First-principles data

[r²SCAN+rVV10] Pd₉In₇Se₄ (R3̄m, no. 166): volume of the conventional unit cell (hexagonal axes, 60 atoms) = 1162 Å³
[r²SCAN+rVV10] CsGaTe₂ (C2/c, no. 15): unit cell volume = 2490 Å³, number of atoms in the cell = 64
[r²SCANh] SrCa₃O₄ (Pm3̄m, no. 221): cell volume V = 117.3 Å³, number of formula units Z = 1
[HSE06] Mn3ZnO4 (P-43m) (remark: not the ground state): unit cell volume = 105.4 Å³, number of formula units Z = 1
[PBEsol] MgZn3Se4 (R3m): unit-cell volume (hexagonal axes, 24 atoms) = 558.0 Å³
[r2SCAN] Gd₃Os₄Ge₁₃ (Pm3̄n, no. 223): unit cell volume = 742.4 Å³, number of formula units Z = 2
[vdW-DF3-opt2] Cs₂AgVS₄ (Fddd, no. 70): cell volume (Z = 8) = 1915 Å³
[HSE06] CdGaPS (Pmn21): conventional cell volume = 363.2 Å³, number of formula units Z = 4
[HSE06] Cs₃AuSi₄ (Pmmn, no. 59): unit cell volume (16 atoms) = 571.5 Å³
[PBEsol] Mg₄ZnO₅ (I4/m, no. 87): unit cell volume = 188.2 Å³, number of formula units Z = 2, volume per atom = 9.412 Å³
[HISS] Pb₅SnSe₆ (P4/mmm, no. 123): conventional cell volume = 345.4 Å³, number of formula units Z = 1
[LDA] Ba₃SrBiSb (Imm2, no. 44): unit-cell volume = 474.9 Å³, number of formula units Z = 2
[r2SCAN] PdNi₂B (Cmcm, no. 63): cell volume V (Z = 4) = 164.3 Å³
[r2SCAN] Ba₂PtPdGe₄ (Amm2, no. 38): unit cell volume (Z = 2) = 375.7 Å³, volume per atom = 23.48 Å³
[rVV10] 1T-TaS2 (P-3m1): conventional cell volume (Z = 1) = 59.79 Å³
[r²SCAN+D3(BJ)] SnTeS₄ (P2/m, no. 10): unit cell volume = 142.8 Å³, number of formula units Z = 1
[MACE-MPA-0 (machine-learned potential)] NbMnN (I-4m2): cell volume = 149.3 Å³, number of formula units Z = 4, volume per atom = 12.44 Å³
[PBEsol] calcite-type iron(II) carbonate: cell volume V (hexagonal axes) = 281.7 Å³, number of formula units Z = 6, volume per atom = 9.390 Å³
[r2SCAN] Y3Zr3IrTe2 (P-62m): cell volume = 220.2 Å³, number of formula units Z = 1
[PBEsol] Cs₂PdH₂ (I4/mmm, no. 139): unit-cell volume = 254.7 Å³, number of atoms in the cell = 10
[MACE-MPA-0 (machine-learned potential)] YMn2Si (R3m): volume of the conventional unit cell (hexagonal axes) = 206.4 Å³, number of atoms in the cell = 12
[PET-OMAD-S (machine-learned potential)] In2GaAl2As5 (Imm2): unit cell volume = 497.7 Å³, number of atoms in the cell = 20
[PBEsol] ZnCdI₄ (P222₁, no. 17): unit cell volume = 465.6 Å³, number of formula units Z = 2
[PBEsol] Sr₂Zn₄AlInSi₂ (C2, no. 5): unit-cell volume = 396.6 Å³, number of atoms in the cell = 20
[HSE12s] Ti₂InC (R3m, no. 160): unit-cell volume (hexagonal axes, 12 atoms) = 177.5 Å³
[LAK] CdZrSi2O7 (C2): cell volume = 276.2 Å³, number of atoms in the cell = 22
[MACE-MPA-0 (machine-learned potential)] SrPdZnGe₂ (I4̄m2, no. 119): volume of the conventional unit cell (Z = 2) = 202.3 Å³
[r²SCAN+rVV10] Hf₂In₃C (P3̄m1, no. 164): volume of the conventional unit cell (6 atoms) = 117.2 Å³
[r2SCAN] 6H-perovskite Ba₃MgRu₂O₉: unit cell volume = 408.9 Å³, number of atoms in the cell = 30, volume per atom = 13.63 Å³
[HSEsol+SOC] Pb₄SnSe₂Te₃ (R3m, no. 160): unit cell volume (hexagonal axes) = 915.5 Å³, number of atoms in the cell = 30
[rSCAN] RbIO₃ (rubidium iodate) (R3m, no. 160): volume of the unit cell (hexagonal axes, Z = 3) = 275.5 Å³
[PBEsol] Mg4Pt2GaGe (P-6m2): unit cell volume (Z = 1) = 140.5 Å³